At the rigid-ion Morse (force field) level, O4 Si1 Ti1 (No. 109) shows a cell volume (24 atoms) of 226.2 Å³. According to HSE06, Hf1 Pt3 Sn3 Zr2 (No. 38) has a unit cell volume of 354.0 Å³ and a number of atoms in the cell of 18.